With r²SCAN+rVV10, we obtain for Te2SO7 (Pmn2_1) (remark: without LO-TO splitting) an ω_max(Γ) of 1208 cm^-1.
Calculations on Fr2AsOCl4F (I4mm) (uniaxial ε_[001] = -2.4%, ε⊥ = 0) with r2SCAN (remark: without LO-TO splitting) yield an ω_max(Γ) of 856 cm^-1.
With r²SCAN+rVV10, we obtain for In2CrZr2Se6 (C2/m) (remark: has imaginary modes; without LO-TO splitting) an ω_max(Γ) of 248 cm^-1.
Calculations on IrS2 (P4_2/mnm) with PET-MAD-S 1.6 (machine-learned potential) (remark: without LO-TO splitting) yield an ω_max(Γ) of 489 cm^-1.